DFT results

Calculations on CoFePt2Ni4 (Pmmm) with TPSS yield a conventional cell volume (8 atoms) of 96.35 Å³. Calculations on Mg4ZnSTeSe3 (P1) with r²SCAN yield a unit cell volume of 259.9 Å³, a number of atoms in the cell of 10 and a volume per atom of 25.99 Å³. With PET-OMAD-S+D3(BJ) (machine-learned potential), we obtain for SbTeS (P-1) a volume of the conventional unit cell (6 atoms) of 151.4 Å³. With SevenNet-l3i5 (machine-learned potential), we obtain for CoHgAsBr (P3m1) a volume of the conventional unit cell of 94.82 Å³ and a number of atoms in the cell of 4. With MACE-MPA-0 (machine-learned potential), we obtain for silicon carbide (P63/mmc) a volume of the conventional unit cell of 36.25 Å³ and a number of atoms in the cell of 4. With r²SCAN+U, we obtain for Fr2TiF6 (P-3m1) a unit cell volume of 176.7 Å³, a number of formula units Z of 1 and a volume per atom of 19.63 Å³. With r²SCAN+rVV10, we obtain for Nb2Mn3Al (P63/mmc) a unit cell volume (Z = 2) of 175.2 Å³. Calculations on ZnTe (R-3m) with r²SCAN+D4 yield a conventional cell volume (hexagonal axes, 12 atoms) of 338.2 Å³. With GGA-PBEsol, we obtain for GeSnO4 (P21/m) a cell volume V of 146.4 Å³ and a number of formula units Z of 2. Calculations on CoPtNi6Si4 (Pm) with GGA-PBE yield a cell volume of 138.4 Å³ and a number of formula units Z of 1. With r²SCAN+U, we obtain for Ni10Si3O16 (R-3m) a unit cell volume (hexagonal axes) of 817.8 Å³ and a number of atoms in the cell of 87. Calculations on Co3GeSi5 (P-3m1) with r²SCAN yield a conventional cell volume (Z = 2) of 230.8 Å³ and a volume per atom of 12.82 Å³.